First-principles data

Zr5Al3P in P63/mcm by DFT-r2SCAN => interband ε2 (0.5 eV) 47, interband ε2 (0.75 eV) 34, interband ε2 (1 eV) 31, interband ε2 (1.25 eV) 30, interband ε2 (1.5 eV) 26, interband ε2 (2 eV) 18
TiW₇ in Im3̄m, cubic by the Boltzmann equation for a metal (on r2SCAN's electron-phonon coupling, with PBEsol's spin-orbit correction) => mean free path of electrons at 300 K in r2SCAN, with any correction for spin-orbit coupling 23.5 nm, phonon-limited resistivity at 300 K 6.74 μΩ cm, resistivity at 300 K of a square wire 8 nm wide in r2SCAN, with any correction for spin-orbit coupling 27.2 μΩ cm, Drude lifetime of the electrons at 300 K in r2SCAN, with any correction for spin-orbit coupling 26.2 fs, ratio of the highest to the lowest resistivity by direction in r2SCAN, with any correction for spin-orbit coupling 1.00, phonon-limited resistivity at 300 K along the best direction in r2SCAN, with any correction for spin-orbit coupling 6.74 μΩ cm
YFeBN in P4/nmm, tetragonal by DFT-r2SCAN => field gradient Vzz (Y) -2.48 ×10²¹ V/m², field gradient's asymmetry (Y) 0.00, field gradient Vzz (Fe) -1.03 ×10²¹ V/m², field gradient's asymmetry (Fe) 0.00, field gradient Vzz (B) -1.36 ×10²¹ V/m², field gradient's asymmetry (B) 0.00
B2 NiAl in Pm3̄m, cubic, shear strain of +4.5% between the [001] and [110] directions by HSEsol => lowest optical phonon at the zone centre (negative if imaginary) 270.8 cm⁻¹
Ruddlesden–Popper Sr₃Ru₂O₇ in I4/mmm, tetragonal by DFT-r2SCAN => bulk modulus 156 GPa
V₂SiO₅ in Fddd, orthorhombic by r2SCAN+U => volume 11.2 Å³/atom
Ta2BC in Cmcm by DFT-r2SCAN => volume 11.3 Å³/atom
Mg₃In₂Se₆ in R3, rhombohedral by LDA+U => hole mass (harmonic mean over directions) 0.457 m_e
BiTaO₄ in Cm, monoclinic by DFT-r2SCAN => quadrupole coupling size (Ta) 1119 MHz, highest NQR line (Ta) 238 MHz
In3ZrF7 in P1 by r2SCAN+rVV10 => bulk over shear modulus 1.78, longitudinal sound speed 2.77 km/s, transverse sound speed 1.57 km/s, mean sound speed 1.75 km/s, Debye temperature 200 K, minimum lattice thermal conductivity 0.49 W/(m K)
MnCr(PO₄)₂ in P2₁/m, monoclinic by r2SCAN+U shifted to the HSE06 gap => refractive index at long wavelengths 1.87, electronic permittivity 3.50, refractive index at 589 nm 1.93, birefringence at long wavelengths 0.167, birefringence at 589 nm 0.219, Abbe number 15
Rb₃K₃HgBr₈ in R3̄m, rhombohedral by DFT-HSE06 => calculated band gap 3.41 eV